Simulation summary

[the study of a defect (r2SCAN, along one configuration coordinate)] IrScY2O6 in P2_1/c, #14, Ca at the Y position: room-temperature linewidth of the acceptor emission band = 0.56 eV, Huang–Rhys parameter S of the defect center = 8.7